First-principles data

With PBEsol+DMFT, we obtain for orthorhombic In2 Mg5 Rh1 [Amm2] a largest lasting moment of a d shell in the paramagnet of 0.048 μB, a largest instantaneous moment of a d shell of 1.042 μB and a mass enhancement of the quasiparticles of 1.032.

With PBEsol+DMFT, we obtain for hexagonal Pd5 Ru1 [P-62m] a largest lasting moment of a d shell in the paramagnet of 1.331 μB, a largest instantaneous moment of a d shell of 1.981 μB and a mass enhancement of the quasiparticles of 1.810.

Calculations on rhombohedral Cr1 Cs1 Te2 [R3m] (-1% biaxial strain in the (0001) plane) with PBEsol+DMFT yield a largest lasting moment of a d shell in the paramagnet of 3.368 μB and a largest instantaneous moment of a d shell of 3.567 μB.

Calculations on monoclinic Fe4 Pd1 [C2/m] with PBEsol+DMFT yield a largest lasting moment of a d shell in the paramagnet of 2.282 μB and a largest instantaneous moment of a d shell of 2.618 μB.